Computed values

- Ga$_{3}$AsSe$_{2}$ (P3m1): r2SCAN+D4 average in-plane electron effective mass 0.14 mₑ